Simulation summary

Cu2HgGeSe3S in Cm, at 300 K
functional: r2SCAN
lattice thermal conductivity κ_L in the a direction: 1.7 W/(m K)
κ_L along b: 1.7 W/(m K)
lattice thermal conductivity along the c axis: 1.5 W/(m K)

Ba2HfS2Te2 in I4/mmm, 600 K
functional: r2SCAN+rVV10
lattice thermal conductivity κ_L in the a direction: 1.8 W/(m K)
κ_L along b: 1.8 W/(m K)
lattice thermal conductivity along the c axis: 0.81 W/(m K)

CsLuSe2 in R-3m, at 600 K
functional: r2SCAN+rVV10
κ_L: 1.4 W/(m K)
isotopically pure lattice thermal conductivity: 1.4 W/(m K)
lattice thermal conductivity at a grain size of 100 nm: 1.1 W/(m K)
thermal diffusivity α (lattice only): 1.0 mm²/s
heat capacity at constant volume (C_v): 1.34 MJ/(m³ K)
heat-capacity-weighted anharmonic linewidth (% of frequency): 3.2

ZrTiO4 in P2/c, at 300 K
functional: r2SCAN
κ_L: 6.5 W/(m K)
isotopically pure lattice thermal conductivity: 6.6 W/(m K)
lattice thermal conductivity at a grain size of 100 nm: 5.1 W/(m K)
thermal diffusivity α (lattice only): 2.3 mm²/s
heat capacity at constant volume (C_v): 2.88 MJ/(m³ K)
heat-capacity-weighted anharmonic linewidth (% of frequency): 2.4

Cu2Na2O11Si4 in P-1, 600 K
functional: r2SCAN
lattice thermal conductivity κ_L in the a direction: 2.4 W/(m K)
κ_L along b: 1.8 W/(m K)
lattice thermal conductivity along the c axis: 1.2 W/(m K)

O6Si2Sn in C2/c, 300 K
functional: r2SCAN
lattice thermal conductivity κ_L in the a direction: 11 W/(m K)
κ_L along b: 12 W/(m K)
lattice thermal conductivity along the c axis: 16 W/(m K)

NaS2Sm in R-3m, 600 K
functional: r2SCAN
κ_L: 1.7 W/(m K)
isotopically pure lattice thermal conductivity: 1.7 W/(m K)
lattice thermal conductivity at a grain size of 100 nm: 1.4 W/(m K)
thermal diffusivity α (lattice only): 1.0 mm²/s
heat capacity at constant volume (C_v): 1.72 MJ/(m³ K)
heat-capacity-weighted anharmonic linewidth (% of frequency): 6.1

Y2Se3 in Fddd, at 600 K
functional: r2SCAN+rVV10
lattice thermal conductivity κ_L in the a direction: 1.9 W/(m K)
κ_L along b: 1.8 W/(m K)
lattice thermal conductivity along the c axis: 1.8 W/(m K)

Fe2LiN3Sr2 in C2/c, 600 K
functional: r2SCAN
κ_L: 2.7 W/(m K)
isotopically pure lattice thermal conductivity: 2.7 W/(m K)
lattice thermal conductivity at a grain size of 100 nm: 2.2 W/(m K)
thermal diffusivity α (lattice only): 1.0 mm²/s
heat capacity at constant volume (C_v): 2.55 MJ/(m³ K)
heat-capacity-weighted anharmonic linewidth (% of frequency): 3.9

CaP4Sr2 in Fdd2, 600 K
functional: r2SCAN+rVV10
lattice thermal conductivity κ_L in the a direction: 1.2 W/(m K)
κ_L along b: 0.95 W/(m K)
lattice thermal conductivity along the c axis: 1.3 W/(m K)

CuH2O12Se4Sr2 in P-1, 300 K
functional: r2SCAN
κ_L: 2.0 W/(m K)
isotopically pure lattice thermal conductivity: 2.0 W/(m K)
lattice thermal conductivity at a grain size of 100 nm: 1.5 W/(m K)
thermal diffusivity α (lattice only): 0.94 mm²/s
heat capacity at constant volume (C_v): 2.10 MJ/(m³ K)

GePtZr in F-43m, 300 K
functional: r2SCAN
κ_L: 14 W/(m K)
isotopically pure lattice thermal conductivity: 15 W/(m K)
lattice thermal conductivity at a grain size of 100 nm: 7.5 W/(m K)
thermal diffusivity α (lattice only): 7.1 mm²/s
heat capacity at constant volume (C_v): 2.00 MJ/(m³ K)
heat-capacity-weighted anharmonic linewidth (% of frequency): 0.46

SnB2O3F2 in P31m, at 600 K
functional: r2SCAN+rVV10
lattice thermal conductivity κ_L in the a direction: 7.3 W/(m K)
κ_L along b: 7.3 W/(m K)
lattice thermal conductivity along the c axis: 2.2 W/(m K)

Sr3Al2P4 in C2/c, at 600 K
functional: r2SCAN
κ_L: 1.3 W/(m K)
isotopically pure lattice thermal conductivity: 1.3 W/(m K)
lattice thermal conductivity at a grain size of 100 nm: 1.0 W/(m K)
thermal diffusivity α (lattice only): 0.83 mm²/s
heat capacity at constant volume (C_v): 1.62 MJ/(m³ K)
heat-capacity-weighted anharmonic linewidth (% of frequency): 3.7

K2MgSnTe4 in I-42m, at 300 K
functional: r2SCAN+rVV10
κ_L: 1.3 W/(m K)
isotopically pure lattice thermal conductivity: 1.3 W/(m K)
lattice thermal conductivity at a grain size of 100 nm: 0.94 W/(m K)
thermal diffusivity α (lattice only): 1.1 mm²/s
heat capacity at constant volume (C_v): 1.19 MJ/(m³ K)
heat-capacity-weighted anharmonic linewidth (% of frequency): 2.3

CaF4V in I41md, 300 K
functional: r2SCAN+U
κ_L: 5.8 W/(m K)
isotopically pure lattice thermal conductivity: 5.8 W/(m K)
lattice thermal conductivity at a grain size of 100 nm: 4.7 W/(m K)
thermal diffusivity α (lattice only): 2.3 mm²/s
heat capacity at constant volume (C_v): 2.52 MJ/(m³ K)
heat-capacity-weighted anharmonic linewidth (% of frequency): 2.5

Bi2CdGeO6 in Pbcn, 300 K
functional: r2SCAN
lattice thermal conductivity κ_L in the a direction: 0.93 W/(m K)
κ_L along b: 0.66 W/(m K)
lattice thermal conductivity along the c axis: 1.3 W/(m K)

Mg3N4W in Pmn21, 300 K
functional: r2SCAN
κ_L: 37 W/(m K)
isotopically pure lattice thermal conductivity: 39 W/(m K)
lattice thermal conductivity at a grain size of 100 nm: 15 W/(m K)
thermal diffusivity α (lattice only): 16 mm²/s
heat capacity at constant volume (C_v): 2.27 MJ/(m³ K)
heat-capacity-weighted anharmonic linewidth (% of frequency): 0.65

Bi3CuS6Sr in Pmc21, 300 K
functional: r2SCAN
κ_L: 0.88 W/(m K)
isotopically pure lattice thermal conductivity: 0.89 W/(m K)
lattice thermal conductivity at a grain size of 100 nm: 0.75 W/(m K)
thermal diffusivity α (lattice only): 0.54 mm²/s
heat capacity at constant volume (C_v): 1.63 MJ/(m³ K)
heat-capacity-weighted anharmonic linewidth (% of frequency): 7.6

HfNi4Sb4Ti2 in I-42m, 600 K
functional: r2SCAN
lattice thermal conductivity κ_L in the a direction: 4.3 W/(m K)
κ_L along b: 4.3 W/(m K)
lattice thermal conductivity along the c axis: 4.3 W/(m K)

Ba4TeSeS2 in P2/m, at 600 K
functional: r2SCAN+rVV10
κ_L: 1.6 W/(m K)
isotopically pure lattice thermal conductivity: 1.6 W/(m K)
lattice thermal conductivity at a grain size of 100 nm: 1.2 W/(m K)
thermal diffusivity α (lattice only): 1.4 mm²/s
heat capacity at constant volume (C_v): 1.14 MJ/(m³ K)
heat-capacity-weighted anharmonic linewidth (% of frequency): 5.0

Fe2O5Ti in C2/c, 300 K
functional: r2SCAN+U
lattice thermal conductivity κ_L in the a direction: 5.1 W/(m K)
κ_L along b: 4.9 W/(m K)
lattice thermal conductivity along the c axis: 5.2 W/(m K)

Co2O7P2 in P21/c, 300 K
functional: r2SCAN+U
lattice thermal conductivity κ_L in the a direction: 1.7 W/(m K)
κ_L along b: 1.9 W/(m K)
lattice thermal conductivity along the c axis: 1.4 W/(m K)

I3Mo in P63/mcm, 300 K
functional: r2SCAN+U+rVV10
κ_L: 2.7 W/(m K)
isotopically pure lattice thermal conductivity: 2.8 W/(m K)
lattice thermal conductivity at a grain size of 100 nm: 2.0 W/(m K)
thermal diffusivity α (lattice only): 2.5 mm²/s
heat capacity at constant volume (C_v): 1.07 MJ/(m³ K)
heat-capacity-weighted anharmonic linewidth (% of frequency): 1.2

Ba4Mn3O12Sc in R-3m, 300 K
functional: r2SCAN+U
lattice thermal conductivity κ_L in the a direction: 3.9 W/(m K)
κ_L along b: 3.9 W/(m K)
lattice thermal conductivity along the c axis: 4.6 W/(m K)

P10Si7Sr in P1, 300 K
functional: r2SCAN
lattice thermal conductivity κ_L in the a direction: 1.9 W/(m K)
κ_L along b: 1.7 W/(m K)
lattice thermal conductivity along the c axis: 1.7 W/(m K)

CaS4Y2 in Fd-3m, 600 K
functional: r2SCAN+rVV10
κ_L: 2.6 W/(m K)
isotopically pure lattice thermal conductivity: 2.6 W/(m K)
lattice thermal conductivity at a grain size of 100 nm: 1.9 W/(m K)
thermal diffusivity α (lattice only): 1.7 mm²/s
heat capacity at constant volume (C_v): 1.51 MJ/(m³ K)
heat-capacity-weighted anharmonic linewidth (% of frequency): 3.0

Ge2MgO8Sr3 in C2/c, 300 K
functional: r2SCAN
lattice thermal conductivity κ_L in the a direction: 1.6 W/(m K)
κ_L along b: 1.4 W/(m K)
lattice thermal conductivity along the c axis: 1.7 W/(m K)

Na3Ca3GaP4 in P63mc, at 300 K
functional: r2SCAN
κ_L: 1.8 W/(m K)
isotopically pure lattice thermal conductivity: 1.8 W/(m K)
lattice thermal conductivity at a grain size of 100 nm: 1.4 W/(m K)
thermal diffusivity α (lattice only): 1.1 mm²/s
heat capacity at constant volume (C_v): 1.66 MJ/(m³ K)
heat-capacity-weighted anharmonic linewidth (% of frequency): 3.0

CeRu4As12 in Im-3, at 600 K
functional: r2SCAN
remark: metallic, and in good metals electrons carry most of the heat; the lattice part leaves out scattering by electrons, so may be too high
κ_L: 3.2 W/(m K)
isotopically pure lattice thermal conductivity: 3.3 W/(m K)
lattice thermal conductivity at a grain size of 100 nm: 2.5 W/(m K)
thermal diffusivity α (lattice only): 1.4 mm²/s
heat capacity at constant volume (C_v): 2.23 MJ/(m³ K)
heat-capacity-weighted anharmonic linewidth (% of frequency): 1.2

I2OPa in R3m, 300 K
functional: r2SCAN+rVV10
lattice thermal conductivity κ_L in the a direction: 9.5 W/(m K)
κ_L along b: 9.5 W/(m K)
lattice thermal conductivity along the c axis: 1.1 W/(m K)

LaMgO6RuSr in Pc, 600 K
functional: r2SCAN
κ_L: 2.0 W/(m K)
isotopically pure lattice thermal conductivity: 2.0 W/(m K)
lattice thermal conductivity at a grain size of 100 nm: 1.7 W/(m K)
thermal diffusivity α (lattice only): 0.62 mm²/s
heat capacity at constant volume (C_v): 3.17 MJ/(m³ K)
heat-capacity-weighted anharmonic linewidth (% of frequency): 5.7